Simulation summary

When Sc5As2Se2 [Cmce] is calculated with DFT-r2SCAN (remark: metallic, and in good metals electrons carry most of the heat), the bulk over shear modulus is 1.89, the longitudinal sound speed is 5.25 km/s, the transverse sound speed is 2.92 km/s, the mean sound speed is 3.26 km/s, the Debye temperature is 359 K and the minimum lattice thermal conductivity is 0.85 W/(m K). We ran r2SCAN+rVV10 on Ba5As4 [Cmce] and found that its bulk over shear modulus is 1.95, its longitudinal sound speed is 3.41 km/s, its transverse sound speed is 1.88 km/s, its mean sound speed is 2.10 km/s, its Debye temperature is 192 K and its minimum lattice thermal conductivity is 0.38 W/(m K). We ran DFT-r2SCAN on ZrNi4Au [F-43m] (remark: metallic, and in good metals electrons carry most of the heat) and found that its bulk over shear modulus is 2.11, its longitudinal sound speed is 5.44 km/s, its transverse sound speed is 2.93 km/s, its mean sound speed is 3.27 km/s, its Debye temperature is 415 K and its minimum lattice thermal conductivity is 1.1 W/(m K). When Ca2AgZn4Si3 [P-4m2] is calculated with DFT-r2SCAN (remark: metallic, and in good metals electrons carry most of the heat), the bulk over shear modulus is 1.83, the longitudinal sound speed is 5.21 km/s, the transverse sound speed is 2.93 km/s, the mean sound speed is 3.26 km/s, the Debye temperature is 370 K and the minimum lattice thermal conductivity is 0.89 W/(m K).